First-principles data

When Sr3Ta6Si4O26 (P-62m) is calculated with r²SCAN, the average QTAIM atomic volume of Sr is 17.4 Å^3, the average QTAIM atomic volume of Ta is 8.9 Å^3, the average QTAIM atomic volume of Si is 2.8 Å^3 and the average QTAIM atomic volume of O is 15.3 Å^3.
We ran r²SCAN on La₂IrPd₃Sb₄ (P4̄m2, #115) and found that its average QTAIM atomic volume of La is 23.2 Å^3, its average QTAIM atomic volume of Ir is 24.1 Å^3, its average QTAIM atomic volume of Pd is 20.9 Å^3 and its average QTAIM atomic volume of Sb is 23.5 Å^3.
When BaCa₄Cu₂N₄ (P4/ncc, #130) is calculated with r²SCAN, the average QTAIM atomic volume of Ba is 29.5 Å^3, the average QTAIM atomic volume of Ca is 14.2 Å^3, the average QTAIM atomic volume of Cu is 22.0 Å^3 and the average QTAIM atomic volume of N is 19.9 Å^3.
When Cs₂NbI₄F₂ (I4/mmm, #139) is calculated with r2SCAN+rVV10, the average QTAIM atomic volume of Cs is 39.9 Å^3, the average QTAIM atomic volume of Nb is 13.5 Å^3, the average QTAIM atomic volume of I is 51.7 Å^3 and the average QTAIM atomic volume of F is 19.8 Å^3.
When TaWS₄ (Cmm2, #35) is calculated with r2SCAN+rVV10, the average QTAIM atomic volume of Ta is 12.0 Å^3, the average QTAIM atomic volume of W is 13.3 Å^3 and the average QTAIM atomic volume of S is 22.1 Å^3.
When SrRhZnIn (R3m) is calculated with r²SCAN, the average QTAIM atomic volume of Sr is 21.6 Å^3, the average QTAIM atomic volume of Rh is 27.4 Å^3, the average QTAIM atomic volume of Zn is 18.4 Å^3 and the average QTAIM atomic volume of In is 29.9 Å^3.
When C₂₂H₂₇Cl₂NSn (C2, #5) is calculated with r2SCAN+rVV10, the average QTAIM atomic volume of N is 7.3 Å^3, the average QTAIM atomic volume of H is 6.5 Å^3, the average QTAIM atomic volume of Sn is 16.6 Å^3, the average QTAIM atomic volume of C is 11.3 Å^3 and the average QTAIM atomic volume of Cl is 33.5 Å^3.
We ran r2SCAN+U on Li4TiF7 (Imm2) and found that its average QTAIM atomic volume of Li is 2.9 Å^3, its average QTAIM atomic volume of Ti is 8.1 Å^3 and its average QTAIM atomic volume of F is 16.5 Å^3.
We ran r²SCAN on Ir₄PdB₄ (P1̄, #2) and found that its average QTAIM atomic volume of Ir is 17.4 Å^3, its average QTAIM atomic volume of Pd is 18.9 Å^3 and its average QTAIM atomic volume of B is 6.6 Å^3.
We ran r²SCAN on CoSn₂ (C2/m, #12) and found that its average QTAIM atomic volume of Co is 13.9 Å^3 and its average QTAIM atomic volume of Sn is 23.6 Å^3.
When NbZn₁₅ (P6̄m2, #187) is calculated with r²SCAN, the average QTAIM atomic volume of Nb is 16.0 Å^3 and the average QTAIM atomic volume of Zn is 14.4 Å^3.
When Ti₂PdCuGa₂ (P6̄m2, #187) is calculated with r²SCAN, the average QTAIM atomic volume of Ti is 11.0 Å^3, the average QTAIM atomic volume of Pd is 19.8 Å^3, the average QTAIM atomic volume of Cu is 15.7 Å^3 and the average QTAIM atomic volume of Ga is 16.1 Å^3.
We ran r²SCAN on LiMnAs (P4/nmm, #129) and found that its average QTAIM atomic volume of Li is 3.8 Å^3, its average QTAIM atomic volume of Mn is 14.7 Å^3 and its average QTAIM atomic volume of As is 36.0 Å^3.
When TiVW (P1̄, #2) is calculated with r²SCAN, the average QTAIM atomic volume of Ti is 14.1 Å^3, the average QTAIM atomic volume of V is 12.4 Å^3 and the average QTAIM atomic volume of W is 19.5 Å^3.
When Ag₂In₂SiS₆ (Cc, #9) is calculated with r²SCAN, the average QTAIM atomic volume of Ag is 21.6 Å^3, the average QTAIM atomic volume of In is 18.1 Å^3, the average QTAIM atomic volume of Si is 5.4 Å^3 and the average QTAIM atomic volume of S is 28.3 Å^3.
When TlBaSrYCu₂O₇ (Pm, #6) is calculated with r2SCAN+U, the average QTAIM atomic volume of Tl is 19.1 Å^3, the average QTAIM atomic volume of Ba is 22.0 Å^3, the average QTAIM atomic volume of Sr is 16.5 Å^3, the average QTAIM atomic volume of Y is 11.8 Å^3, the average QTAIM atomic volume of Cu is 9.7 Å^3 and the average QTAIM atomic volume of O is 13.1 Å^3.
When Ce₄Rh₄Si₃ (C2/c, #15) is calculated with r²SCAN, the average QTAIM atomic volume of Ce is 20.1 Å^3, the average QTAIM atomic volume of Rh is 21.1 Å^3 and the average QTAIM atomic volume of Si is 17.7 Å^3.
We ran r²SCAN on Mg3CoRh2Sn3 (P-62m) and found that its average QTAIM atomic volume of Mg is 5.8 Å^3, its average QTAIM atomic volume of Co is 16.8 Å^3, its average QTAIM atomic volume of Rh is 26.4 Å^3 and its average QTAIM atomic volume of Sn is 23.3 Å^3.
When SrCaMgAsP (Cmc2₁, #36) is calculated with r2SCAN+rVV10, the average QTAIM atomic volume of Sr is 20.8 Å^3, the average QTAIM atomic volume of Ca is 14.0 Å^3, the average QTAIM atomic volume of Mg is 6.8 Å^3, the average QTAIM atomic volume of As is 46.1 Å^3 and the average QTAIM atomic volume of P is 38.8 Å^3.
When Sc₆CO₅ (C2/m, #12) is calculated with r²SCAN, the average QTAIM atomic volume of Sc is 9.4 Å^3, the average QTAIM atomic volume of C is 15.7 Å^3 and the average QTAIM atomic volume of O is 12.6 Å^3.
We ran r²SCAN on Ti4V2Ga3 (C2/m) and found that its average QTAIM atomic volume of Ti is 12.8 Å^3, its average QTAIM atomic volume of V is 14.2 Å^3 and its average QTAIM atomic volume of Ga is 20.0 Å^3.
When KLi₆TaO₆ (R3̄m, #166) is calculated with r²SCAN, the average QTAIM atomic volume of K is 17.6 Å^3, the average QTAIM atomic volume of Li is 2.9 Å^3, the average QTAIM atomic volume of Ta is 9.1 Å^3 and the average QTAIM atomic volume of O is 15.9 Å^3.
When Ca₂Au₃Bi (Pmm2, #25) is calculated with r²SCAN, the average QTAIM atomic volume of Ca is 14.1 Å^3, the average QTAIM atomic volume of Au is 28.0 Å^3 and the average QTAIM atomic volume of Bi is 33.4 Å^3.
When LuCrB₄ (Pbam, #55) is calculated with r²SCAN, the average QTAIM atomic volume of Lu is 11.9 Å^3, the average QTAIM atomic volume of Cr is 9.2 Å^3 and the average QTAIM atomic volume of B is 8.8 Å^3.